DFT results

formula, symmetry, functional, conventional cell volume (16 atoms) [Å³]
Fe7Ni, Cmmm, GGA-PBEsol, 173.2